m-zirconium oxide, vacant O site (VO), 4e Wyckoff site, (x, y, z) = (0.43, 0.17, 0.66) by hybrid DFT (HSE06) (remark: further charges may be stable) → emission bandwidth at room temperature for hole capture by a center of charge +1 0.67 eV
Fr2NaRh3F12 [R-3m, No. 166] by r2SCAN shifted to the HSE06 gap → ordinary refractive index at 589 nm 1.77, refractive index along the c axis at 589 nm 1.68
BiSb3Te6 [R3m, No. 160] by r2SCAN + spin-orbit coupling (remark: The undoped crystal's own electrons and holes change the coefficient by 10 μV/K or more up to 10¹⁹ per cm³ at 300 K, up to 10¹⁹ at 600 K and up to 10²⁰ at 900 K, and the second set's often at heavier doping and lower temperature too. Those values hang on the gap, and on giving electrons and holes the same relaxation time. r2SCAN usually makes a gap too narrow. HSE06 gives these bands a gap of 0.13 eV) → Seebeck coefficient at zero doping and T = 300 K 157 μV K⁻¹, Seebeck coefficient at zero doping and T = 600 K 84 μV K⁻¹, Seebeck coefficient at zero doping and T = 900 K 45 μV K⁻¹
Mg6ZnIn2 [P-62m, No. 189] by DFT (r2SCAN) → unsigned quadrupole coupling constant (QCC) of In 237 MHz, highest ν_NQR(In) 39.4 MHz
Cs2VI4Br2 [P-1, No. 2] by r2SCAN+U+rVV10 → [01−1] hole mass 0.63 mₑ, effective mass of holes at an angle of 25° to [10−1] 1.6 mₑ, effective mass of holes at an angle of 10° to [111] 11 mₑ
ZnBeSe2 [P-4m2, No. 115], at 600 kelvin by DFT (r2SCAN) → median phonon mean free path for heat conduction 44 nm, median speed of heat-carrying phonons 2.4 km/s, median relaxation time of heat-carrying phonons 17 ps
CsMgZnF6 [Imma, No. 74] by hybrid DFT (HSE06) → theoretical band gap Eg 0.43 eV
a-Zr–La–O (23.3 at.% Zr, 12 at.% La and 64.7 at.% O) by r2SCAN+rVV10 (remark: a learned potential made the glass) → dens. 5.791 g/cm^3, Young's modulus (Y) 117.495 GPa, ⟨CN_cation⟩ 6.682, bond length (mean) 2.263 Å, energy of formation -3.721 eV/atom
hafnium titanate (HfTiO4) [I4_1/a, No. 88], vacant O site (VO), Δμ at the growth limit of lowest defect ΔHf by r2SCAN with HSE06 band edges (remark: further charges may be stable) → defect formation energy E^f for a mid-gap Fermi level -0.72 eV
La2MgHfO6 [R-3, No. 148] by DFT (r2SCAN) → E_f -3.62 eV/atom
ScCu5Ga2 [P4/mmm] by DFT (r2SCAN) → L* 77, colour parameter a* 2, CIELAB b* (+ yellow, − blue) 4, CIELAB chroma C* 4
BaThBr6 [Pmma], holes by HSE06 + spin-orbit coupling → Seebeck coefficient at 900 K and a carrier concentration of 1e+18 cm⁻³ 748 μV K⁻¹, Seebeck coefficient at 900 K and a carrier concentration of 1e+19 cm⁻³ 549 μV K⁻¹, Seebeck coefficient at 900 K and a carrier concentration of 1e+20 cm⁻³ 352 μV K⁻¹, Seebeck coefficient at 900 K and a carrier concentration of 1e+21 cm⁻³ 166 μV K⁻¹
Zn0.375Cd0.625Se/Hg0.125Zn0.5625Cd0.1875Mg0.125Se0.75Te0.25 on InP(001) by HSE06 + spin-orbit coupling → CBO (Hg0.125Zn0.5625Cd0.1875Mg0.125Se0.75Te0.25 − Zn0.375Cd0.625Se) 0.209 eV, VBO (Zn0.375Cd0.625Se − Hg0.125Zn0.5625Cd0.1875Mg0.125Se0.75Te0.25) -0.355 eV, theoretical band gap Eg of Zn0.375Cd0.625Se 1.62 eV, theoretical band gap Eg of Hg0.125Zn0.5625Cd0.1875Mg0.125Se0.75Te0.25 1.47 eV
Ga4PN2Sb [Pm, No. 6] by hybrid DFT (HSE06) → Hill-averaged shear modulus GH 59.57 GPa, modulus of elasticity (Hill average) 149.6 GPa, Hill-averaged Poisson ratio 0.256, longitudinal wave speed cL in a polycrystal 5.623 km/s, transverse acoustic velocity vT in polycrystalline form 3.223 km/s, Debye characteristic temperature from elastic data 417.6 K
zinc-blende BeSe [F-43m] by DFT (r2SCAN) → specific heat (300 K) 0.455 J/(g K)
BeCd3S3Se [P3m1, No. 156], at 1 gigapascals by SG4 → theoretical band gap Eg 0.96 eV
MgPtF6 [R-3, No. 148] by DFT (r2SCAN) → magnetic moment 0.00 μB/atom
a-HfSiO4–Ta3Co interface by DFT (r2SCAN) (remark: a learned potential made the glass) → vacuum WF of the gate electrode with the dielectric removed 3.854 eV, unrelaxed Wad 2.459 J m-2
Li3PaGe2Se6 [C2/m, No. 12] by DFT (r2SCAN) → r2SCAN band gap without spin-orbit coupling 1.09 eV
Sr3CaRhO6 [R-3c, No. 167] by r2SCAN shifted to the HSE06 gap → theoretical absorption threshold measured from the band-gap energy 0.04 eV, direct optical absorption onset E_onset at 10 μm⁻¹ 1.64 eV, ideal solar cell efficiency η (thickness L = 0.5 μm, direct absorption) 21.6 %
Pt3Cu3Zn2 [Pmmm, No. 47] by DFT (r2SCAN) → modulus of rigidity 66.7 GPa, Young's modulus (Y) 179 GPa, Poisson's ratio σ 0.34, crystallographic density Dx 14 g/cm^3, K 190 GPa, universal anisotropic index 1.2
MgAg4Au [C2/m, No. 12] by DFT (r2SCAN) → theoretical band gap Eg 0.00 eV
UP2O7 [Pna2_1, No. 33] by r2SCAN+U → magnetic moment 0.00 μB/atom
BaCuBe2F8 [C2/m] by DFT (r2SCAN) → electron DOS mass mde 15 mₑ, CB effective density of states at room temperature 1.4e+21 cm⁻³, energy difference from the first conduction band to the next with the same spin 3.83 eV, spin splitting between the conduction band edges 3.79 eV, hole effective mass mh* 15 mₑ, mdh* 13 mₑ